Computed values

At the HSE06+D3 level, Cu$_3$Mg(OH)$_6$Cl$_2$ in P$\bar{3}$m1 shows a Debye temperature T$_D$ of 450 K.